First-principles data

Q: What does HSE give for Co1 Ge1 O6 Rh2 (space group R3)?
A: The calculated minimum direct band gap is 3.09 eV.

Task: estimate the r²SCAN result for Ca4P6O19 (space group P-1).
Answer: energy above the convex hull 1 meV per atom, E_coh 5.68 eV per atom and crystallographic density D_x 2.89 g/cc

Q: What does MVS give for In3BP4 (space group Pmm2) (remark: doubtful)?
A: The conduction-band effective mass is 0.32 m₀.

Task: estimate the PET-OMat-S (machine-learned potential) result for RbBeCl3 (space group Cmc21) (+0.8% uniaxial strain along [001]).
Answer: elastic strain energy 0.146 meV per atom and uniaxial stress (tension positive) 0.199 GPa

Task: estimate the r²SCAN result for BaCaLaSbO6 (space group P-1).
Answer: energy above the convex hull 75 meV per atom, E_coh 5.58 eV per atom, crystallographic density D_x 5.82 g/cc and formation energy with SOC -2.812 eV per atom

Q: What does r²SCAN give for Ca1 Ge2 Rh1 (space group Immm)?
A: The calculated electronic band gap is 0.00 eV.

Task: estimate the rVV10 result for S1 Se2 Te1 Zr2 (space group P3m1).
Answer: lowest optical-branch frequency at the BZ center (negative for an imaginary mode) 25.08 cm^-1

Task: estimate the HSE result for Bi5 In1 Mg2 (space group I4/mmm) (remark: doubtful).
Answer: C11 62.95 GPa and C12 39.16 GPa

Q: What does r2SCAN+rVV10 give for the NbIr(100) [P4/mmm]/Y2SiO5(11-1) [C2/c] interface (remark: this method failed a lab check: work of separation)?
A: The interfacial work of separation is 1.86 J/m2.

Task: estimate the r2SCAN+U result for Ca1 Ce2 K3 O6 (space group C2/m).
Answer: magnetic moment 0.08 μB/atom

Task: estimate the HSE result for Cr1 F6 Ni1 Tl2 (space group I4/mmm).
Answer: calculated minimum direct band gap 2.62 eV and calculated band gap including spin-orbit coupling 2.32 eV

Q: What does r2SCAN+rVV10 give for As2 Au4 Cu1 Nb1 (space group C2/m) (spin-restricted)?
A: The crystallographic density D_x is 13.15 g/cc, the E_coh is 4.19 eV per atom and the electronic DOS g(E_F) is 0.237 per eV per atom.